DFT results

Formula	Symmetry	Theory	Result
WMoCa₂O₈	I-4	PBE	unit cell volume (24 atoms) 323.6 Å³
Ta3NbC4	Pmmm	r2SCAN	unit cell volume (8 atoms) 89.43 Å³